Formula  Space group  Functional  Remark  Result
L12 Pt₃Hf  -  r²SCAN  -  cell volume V 64.33 Å³; number of atoms in the cell 4
Al₅Cu₂Ag₂Ni  Cm  PET-OMat-S (machine-learned potential)  -  cell volume V (20 atoms) 304.8 Å³; volume per atom 15.24 Å³
LaGaAsBi  C222₁  GGA-PBEsol  -  cell volume V 412.9 Å³; number of atoms in the cell 16; volume per atom 25.81 Å³
ilmenite-type MgSiO₃  -  BLYP  -  cell volume V (hexagonal axes) 276.6 Å³; number of formula units Z 6
Fe₃Ti₂As₂  R3m  HSE  -  cell volume V (hexagonal axes, Z = 3) 264.0 Å³; volume per atom 12.57 Å³
Ir₂WV  Imma  PET-OMat-S (machine-learned potential)  -  cell volume V 234.4 Å³; number of atoms in the cell 16; volume per atom 14.65 Å³
L12 Fe3Ga  Pm-3m  MACE-MPA-0 (machine-learned potential)  -  cell volume V 49.04 Å³; number of formula units Z 1
WN  Pm-3m  r²SCAN  -  cell volume V (Z = 3) 68.94 Å³
TiMnLiO₄  C2/c  r2SCAN+U  -  cell volume V 296.8 Å³; number of formula units Z 4
ordered In₀.₅Ga₀.₅P  P3m1  PET-MAD-S 1.6 (machine-learned potential)  -  cell volume V 91.80 Å³; number of atoms in the cell 4; volume per atom 22.95 Å³
L21 InAg₂Sc  -  PET-MAD-S 1.6 (machine-learned potential)  -  cell volume V (Z = 4) 306.5 Å³
Sn₄Cu₄La₃  I-43m  GGA-PBEsol  -  cell volume V 497.4 Å³; number of formula units Z 2
Al₃LaGe₂  P6₃/mmc  r²SCAN  -  cell volume V (12 atoms) 240.6 Å³; volume per atom 20.05 Å³
BeK₄As₂  R-3m  SevenNet-l3i5 (machine-learned potential)  -  cell volume V (hexagonal axes, Z = 3) 747.7 Å³
Nb₃Ta₂CN₄  P3m1  HSE  -  cell volume V 107.9 Å³; number of formula units Z 1
TaVS5  Pmm2  SevenNet-l3i5 (machine-learned potential)  doubtful  cell volume V (Z = 2) 287.5 Å³; volume per atom 20.54 Å³